Calculated properties

LaPt5P in P4/mmm | PBEsol | volume per atom 16.9 Å³ per atom
ZnCd4Se4S in I-4 | Stillinger-Weber (force field) | volume per atom 26.1 Å³ per atom